Calculated properties

Within r2SCAN+rVV10, Tl$_{2}$Ag$_{2}$ThTe$_{4}$ (C2/m) is found to have an ε$_{s}$ of 23.0.
LiMgC$_{2}$N (P6$_{3}$mc) was studied in r2SCAN+rVV10, where its magnetic moment per atom equals 0.00 μ_B/atom.
Z phase (CrNbN) was studied in r2SCAN+rVV10, for the best-conducting or the mean polarisation, where its lowest plasmon excitation energy (polarization-averaged or polarized along the best-conducting direction) equals 17.51 eV.
LiMoNS (Cm) was studied in r2SCAN+rVV10, where its magnetic moment per atom equals 0.00 μ_B/atom.
PSCl$_{3}$ (Pnma) was studied in r2SCAN+D4, where its average volume per atom equals 30.9 Å^3/atom.
NaAuIn$_{2}$ (Cmcm) was studied in PBEsol with the coupling to phonons, where its electronic specific heat coefficient γ equals 4.39 mJ/(mol K²).
RbCrSe (P4/nmm) was studied in r²SCAN, where its magnetic moment per atom equals 0.00 μ_B/atom.
Within PBEsol+DMFT at 600 K, Ca$_{2}$CuNiN$_{2}$ (P4$_{2}$/mnm) (double counting: following, kelvin: 600) is found to have a proportion of states on the magnetic ions at the poorer edge of the DMFT band gap, defined as 0 if the gap is absent or set by a broad band of 48 %.